DFT results

We ran r2SCAN meta-GGA on Ba<sub>3</sub>Mo<sub>2</sub>Nb<sub>2</sub>O<sub>12</sub> (space group C2/c) and found that its total magnetic moment is 0.00 μB per formula unit.
We ran DFT (PBEsol) on Hf<sub>2</sub>VW (space group Fm-3m) (remark: another spin order may be lower) and found that its total magnetic moment is 2.58 μB per formula unit.
When Cl<sub>6</sub>HgNp<sub>2</sub> (space group C2/m) is calculated with r²SCAN+rVV10, the total magnetic moment is 0.00 μB per formula unit.
We ran r2SCAN meta-GGA on Ag<sub>2</sub>BiTb<sub>5</sub> (space group I4/mcm) (remark: 4f moments left out) and found that its total magnetic moment is 0.00 μB per formula unit.
When As<sub>3</sub>CsPt<sub>10</sub> (space group Amm2) is calculated with r2SCAN meta-GGA, the total magnetic moment is 0.00 μB per formula unit.
When KAg2Br4 (space group C2/c) is calculated with r²SCAN+rVV10, the total magnetic moment is 0.00 μB per formula unit.
We ran r2SCAN meta-GGA on YMg2Si2 (space group P4/mmm) and found that its total magnetic moment is 0.00 μB per formula unit.
When GaPbV<sub>6</sub> (space group Pm-3) is calculated with DFT (PBEsol) (remark: another spin order may be lower), the total magnetic moment is 1.78 μB per formula unit.